Computed values

With PBE, we obtain for SiPb (P63/mmc) a volume of the conventional unit cell (4 atoms) of 102.4 Å³.

Calculations on LaPt2Zn4 (P42/mnm) with r2SCAN yield a conventional cell volume of 246.0 Å³ and a number of formula units Z of 2.

With PBE, we obtain for HfTiNbN3 (I4mm) a volume of the unit cell (Z = 2) of 131.1 Å³.

With SOGGA, we obtain for CoNiAg2 (P-6m2) a cell volume V of 108.2 Å³ and a number of atoms in the cell of 8.

Calculations on NiCd3 (Pm-3m) with LDA yield a unit cell volume of 65.16 Å³ and a number of formula units Z of 1.

Calculations on AgMg8Cd7Te16 (Pm) with r2SCAN yield a volume of the conventional unit cell of 1098 Å³ and a number of formula units Z of 1.

Calculations on Ti3Nb2Au (P4/mmm) with PET-MAD-S 1.6 (machine-learned potential) yield a cell volume V (Z = 1) of 102.9 Å³.

Calculations on monoclinic NiTi with AM05 yield a cell volume V of 53.03 Å³ and a number of formula units Z of 2.

With MACE-MPA-0+D3(BJ) (machine-learned potential), we obtain for zinc-blende CdTe (F-43m) a volume of the unit cell (8 atoms) of 280.8 Å³.

Calculations on Sc2RhIrAl4 (Amm2) with r2SCAN yield a unit-cell volume (Z = 2) of 273.8 Å³.

With PBEsol, we obtain for HfTa3Pd2Sb6 (Fmm2) a unit cell volume of 973.3 Å³, a number of atoms in the cell of 48 and a volume per atom of 20.28 Å³.

With PBEsol, we obtain for TaNi3Cu3Ga (Pmmm) a unit cell volume of 96.03 Å³ and a number of atoms in the cell of 8.

With r2SCAN, we obtain for Sc6WO12 (R-3) a unit-cell volume (hexagonal axes) of 645.8 Å³, a number of atoms in the cell of 57 and a volume per atom of 11.33 Å³.

Calculations on Ni3PdIn4 (Im-3m) with HSE06 yield a unit cell volume (Z = 2) of 252.8 Å³.

With r²SCAN+rVV10, we obtain for InAlTe3 (R3m) a cell volume (hexagonal axes, 15 atoms) of 485.9 Å³ and a volume per atom of 32.39 Å³.

With HSE06, we obtain for Pb2GeTe2F2 (P-4m2) a conventional cell volume (7 atoms) of 181.7 Å³.